First-principles data

Q: What does LDA give for cubic strontium zirconate?
A: The conventional cell volume (5 atoms) is 69.03 Å³ and the volume per atom is 13.81 Å³.

Task: estimate the HSE06 result for BaSr2Hg4 in Immm.
Answer: conventional cell volume (14 atoms) 474.8 Å³ and volume per atom 33.91 Å³

Q: What does HISS+SOC give for Heusler SnPd2Hf?
A: The conventional cell volume is 279.9 Å³ and the number of formula units Z is 4.

Task: estimate the r2SCAN+rVV10 result for NiCs2I6 in Fm-3m, #225.
Answer: cell volume 1389 Å³ and number of atoms in the cell 36

Q: What does r²SCAN give for Ba4TeSeH4 in Cmmm?
A: The unit cell volume is 515.8 Å³ and the number of formula units Z is 2.

Q: What does revPBE give for Ti3Zn in Pm-3m?
A: The volume of the unit cell (Z = 1) is 66.27 Å³.

Task: estimate the HSEsol result for Al16Pb7AgSe16S16 in P2, #3.
Answer: unit cell volume (Z = 1) 1338 Å³

Task: estimate the r²SCAN result for WMoB4 in R3m, #160.
Answer: cell volume V (hexagonal axes) 164.6 Å³, number of formula units Z 3 and volume per atom 9.145 Å³

Task: estimate the SevenNet-0 (machine-learned potential) result for TiSiGe in P2/c, #13.
Answer: unit cell volume (Z = 4) 182.1 Å³

Task: estimate the WC result for Nb2SrKO6 in P4/mmm, #123.
Answer: unit cell volume (Z = 1) 128.5 Å³

Q: What does PBE give for TaNb4N5 in C2/m, #12?
A: The conventional cell volume (20 atoms) is 217.2 Å³.

Task: estimate the r²SCAN result for BiAlP2O8 in C2/m, #12.
Answer: unit cell volume 280.8 Å³ and number of atoms in the cell 24